HfTi7N8 (P2/m) / PET-OMAD-S (machine-learned potential) / volume of the conventional unit cell 152.9 Å³ / number of formula units Z 1
DyFe4B4 (P42/n) / PBE / volume of the conventional unit cell 183.8 Å³ / number of atoms in the cell 18
scheelite-type KTcO4 / r2SCAN / volume of the conventional unit cell 403.9 Å³ / number of formula units Z 4 / volume per atom 16.83 Å³
LiCaAlN2 (P21/c) / r2SCAN / volume of the conventional unit cell (Z = 4) 227.6 Å³ / volume per atom 11.38 Å³
MnNi5 (Amm2) / PBEsol / volume of the conventional unit cell 127.2 Å³ / number of atoms in the cell 12
Hf5N5SO (Cm) / SevenNet-l3i5 (machine-learned potential) / volume of the conventional unit cell (Z = 2) 315.6 Å³
ScPt2Zn (Fmmm) / HISS / volume of the conventional unit cell (Z = 4) 249.1 Å³ / volume per atom 15.57 Å³
SnGe2SeTe2 (Immm) / r2SCAN / volume of the conventional unit cell 321.9 Å³ / number of atoms in the cell 12 / volume per atom 26.83 Å³
ordered In0.5Ga0.5S0.5Se0.5 (P3m1) / PBE+D3(BJ) / volume of the conventional unit cell 202.6 Å³ / number of atoms in the cell 8
PdAuZn (Cm) / r2SCAN+SOC / volume of the conventional unit cell (Z = 4) 182.8 Å³
Ti6Ga2O (Fm-3m) / r2SCAN / volume of the conventional unit cell (36 atoms) 529.7 Å³
V3Cr (Immm) / HSE06 / volume of the conventional unit cell 100.1 Å³ / number of formula units Z 2 / volume per atom 12.51 Å³
Zr3TaC3N (R3m) / r2SCAN / volume of the conventional unit cell (hexagonal axes) 294.7 Å³ / number of atoms in the cell 24
Na2HgO2 (I4/mmm) / r2SCAN / volume of the conventional unit cell 151.7 Å³ / number of formula units Z 2
SrAg2GeS2Se2 (C2) / r2SCAN+rVV10 / volume of the conventional unit cell 377.8 Å³ / number of formula units Z 2
Li2RuGa3 (R-3m) / HSE06 / volume of the conventional unit cell (hexagonal axes, Z = 3) 290.5 Å³